{"formula": "monoclinic wolframite scandium niobate", "case": "Fe_{Nb}, 1 out of 4", "xc": "PBEsol+U", "total magnetization of the cell [Bohr magnetons]": 3, "largest local magnetic moment (spin contribution) [Bohr magnetons]": 2.699}
{"formula": "kagome-staircase nickel orthovanadate", "case": "Mo_{V}, 1 out of 4", "xc": "r²SCAN", "total magnetization of the cell [Bohr magnetons]": 11, "largest local magnetic moment (spin contribution) [Bohr magnetons]": 1.634}
{"formula": "Cs2AgCl7", "sg": "C2/m", "case": "V_{Cl}^0 (4-fold site), simulation box of 30 atoms", "xc": "GGA-PBEsol", "total magnetization of the cell [Bohr magnetons]": 0.997, "largest local magnetic moment (spin contribution) [Bohr magnetons]": 0.107}
{"formula": "zirconium disulfide", "sg": "P63mc", "case": "Cl_{S} (site 1 of 2), 1 out of 16", "xc": "DFT-LDA", "remark": "doubtful", "total magnetization of the cell [Bohr magnetons]": 0.000, "largest local magnetic moment (spin contribution) [Bohr magnetons]": 0.000}
{"formula": "K4Ta3BiO12", "sg": "Im-3m", "case": "V_{Ta}^0, simulation box of 40 atoms", "xc": "MGGAC", "remark": "doubtful: the moment doesn't fit the electron count, so bands are partly filled on this k-mesh", "total magnetization of the cell [Bohr magnetons]": 4.769, "largest local magnetic moment (spin contribution) [Bohr magnetons]": 0.571}
{"formula": "YSc2N3", "sg": "Cmcm", "case": "Si_{N} (next to 2 Sc and 3 Y), 1 out of 18", "xc": "r²SCAN", "total magnetization of the cell [Bohr magnetons]": 1, "largest local magnetic moment (spin contribution) [Bohr magnetons]": 0.346}
{"formula": "Sr3NiPtO6", "sg": "R-3c", "case": "V_{Sr}^0, simulation box of 44 atoms", "xc": "r²SCAN", "total magnetization of the cell [Bohr magnetons]": 10, "largest local magnetic moment (spin contribution) [Bohr magnetons]": 1.865}
{"formula": "FrNa2SbS4", "sg": "I-42m", "case": "V_{Sb}^0, simulation box of 32 atoms", "xc": "r2SCAN+D3(BJ)", "total magnetization of the cell [Bohr magnetons]": 1, "largest local magnetic moment (spin contribution) [Bohr magnetons]": 0.139}
{"formula": "SrPdF5", "sg": "C2/c", "case": "Au substituting for Pd, 25% Au", "xc": "GGA-PBEsol", "remark": "doubtful: a missing or small moment may come from starting with too little spin, or none", "total magnetization of the cell [Bohr magnetons]": 1, "largest local magnetic moment (spin contribution) [Bohr magnetons]": 0.292}
{"formula": "MgZn3Sn2O8", "sg": "Imm2", "case": "V_{Zn}^0 (6-fold site), simulation box of 28 atoms", "xc": "HISS", "remark": "doubtful", "total magnetization of the cell [Bohr magnetons]": 2}
{"formula": "ScIn2N3", "sg": "P-3m1", "case": "Mg_{Sc}, 1 out of 4", "xc": "GGA-PBEsol", "remark": "doubtful", "total magnetization of the cell [Bohr magnetons]": 0.171, "largest local magnetic moment (spin contribution) [Bohr magnetons]": 0.025}
{"formula": "magnesium acetylide", "sg": "P42/mnm", "case": "Nb_{Mg}, 1 out of 16", "xc": "DFT-LDA", "total magnetization of the cell [Bohr magnetons]": 0.997, "largest local magnetic moment (spin contribution) [Bohr magnetons]": 0.611}